First-principles data

Within r²SCAN+rVV10, LiBa2AsO (P21/m, no. 11) is found to have a cell volume per atom of 25 Å³/atom.

Cd5HgS3TeSe2 (Cm, no. 8) (-0.8% biaxial strain in the (001) plane) was studied in Stillinger-Weber (force field), where its cell volume per atom equals 27 Å³/atom.

Within r²SCAN, Ti7C6 (R-3m, no. 166) is found to have a cell volume per atom of 11 Å³/atom.

Within r²SCAN, La6NbO12 (R-3, no. 148) is found to have a cell volume per atom of 16 Å³/atom.